Q: What does PBEsol give for BiF3 (Pm-3m)?
A: The volume of the conventional unit cell is 92.12 Å³ and the number of formula units Z is 1.

Task: estimate the r²SCAN result for B5PBi2Sb2 (Imm2).
Answer: volume of the conventional unit cell (20 atoms) 352.3 Å³

Task: estimate the PET-MAD-S 1.6 (machine-learned potential) result for RhAu3Cu4 (C2/m).
Answer: volume of the conventional unit cell (Z = 2) 225.7 Å³

Q: What does r²SCAN give for LiTiPb2O6 (I4/m)?
A: The volume of the conventional unit cell (Z = 2) is 236.8 Å³.

Q: What does r²SCAN give for MgS2 (I4/mcm)?
A: The volume of the conventional unit cell (Z = 4) is 209.5 Å³ and the volume per atom is 17.46 Å³.

Task: estimate the r²SCAN result for Sm2Ru3Sn5 (I-43m).
Answer: volume of the conventional unit cell (Z = 4) 858.0 Å³ and volume per atom 21.45 Å³

Q: What does PBEsol give for InAl4Sb5 (I-4)?
A: The volume of the conventional unit cell is 602.7 Å³ and the number of formula units Z is 2.

Q: What does r²SCAN give for SrLa5Al8Th2O24 (P-4m2)?
A: The volume of the conventional unit cell (Z = 1) is 435.2 Å³ and the volume per atom is 10.88 Å³.

Q: What does PBE give for cubic HfO2 (Fm-3m)?
A: The volume of the conventional unit cell (Z = 4) is 132.2 Å³.

Q: What does PET-OMat-S (machine-learned potential) give for Rb2HgGeSe4 (I-42m)?
A: The volume of the conventional unit cell is 507.1 Å³ and the number of atoms in the cell is 16.

Task: estimate the r²SCAN result for SrMgSbH (P3m1).
Answer: volume of the conventional unit cell (Z = 1) 94.56 Å³ and volume per atom 23.64 Å³

Task: estimate the GAM result for ReCu4In (F-43m).
Answer: volume of the conventional unit cell 336.0 Å³ and number of formula units Z 4

Q: What does r²SCAN give for LaCu3O6 (Imma)?
A: The volume of the conventional unit cell (40 atoms) is 507.2 Å³ and the volume per atom is 12.68 Å³.

Task: estimate the r2SCAN+rVV10 result for CoS2 (Pnnm).
Answer: volume of the conventional unit cell (6 atoms) 85.68 Å³

Q: What does PBE give for HfNi2Si2 (I4/mmm)?
A: The volume of the conventional unit cell (10 atoms) is 136.4 Å³.

Q: What does PBEsol give for ScAlO3 (Cm)?
A: The volume of the conventional unit cell is 222.4 Å³ and the number of atoms in the cell is 20.

Task: estimate the r²SCAN result for Nb3PTe3 (P6_3/m).
Answer: volume of the conventional unit cell (14 atoms) 332.8 Å³

Task: estimate the HSE06 result for Mg2Rh3In (Cmmm).
Answer: volume of the conventional unit cell (12 atoms) 183.0 Å³

Task: estimate the RPBE result for zinc-blende AlAs.
Answer: volume of the conventional unit cell (Z = 4) 192.2 Å³

Task: estimate the LDA result for CoSnPb (Ima2).
Answer: volume of the conventional unit cell 221.4 Å³, number of atoms in the cell 12 and volume per atom 18.45 Å³

Task: estimate the r2SCAN+U result for YbWF6 (P-1).
Answer: volume of the conventional unit cell 134.2 Å³ and number of atoms in the cell 8

Task: estimate the PBEsol result for Cs5Rb6NaO12 (Pmm2).
Answer: volume of the conventional unit cell (24 atoms) 549.9 Å³

Q: What does r2SCAN+D3(BJ) give for Al3B5P8 (P3m1)?
A: The volume of the conventional unit cell is 255.3 Å³ and the number of atoms in the cell is 16.

Q: What does HSE06 give for Ti2AgAl3 (Cmmm)?
A: The volume of the conventional unit cell is 192.9 Å³ and the number of formula units Z is 2.

Task: estimate the r2SCAN+SOC result for Y2HfN3 (P-3m1).
Answer: volume of the conventional unit cell (Z = 1) 80.48 Å³

Task: estimate the SCAN result for FeB-type ZrGe.
Answer: volume of the conventional unit cell (Z = 4) 149.2 Å³

Task: estimate the LDA result for ZnSiN2 (R3m).
Answer: volume of the conventional unit cell (hexagonal axes) 122.7 Å³, number of atoms in the cell 12 and volume per atom 10.22 Å³

Q: What does r²SCAN give for MgB50C2 (P-4)?
A: The volume of the conventional unit cell (Z = 1) is 387.4 Å³.

Task: estimate the PET-OMat-S (machine-learned potential) result for PtPdSi (P-62m).
Answer: volume of the conventional unit cell (9 atoms) 132.8 Å³

Q: What does PBEsol give for LiCoAs (P4/nmm)?
A: The volume of the conventional unit cell is 82.72 Å³ and the number of atoms in the cell is 6.

Q: What does PBE give for CaBi2 (Cmcm)?
A: The volume of the conventional unit cell is 379.6 Å³ and the number of atoms in the cell is 12.

Q: What does PBEsol give for TaGe2Sb (R3m)?
A: The volume of the conventional unit cell (hexagonal axes) is 242.1 Å³ and the number of formula units Z is 3.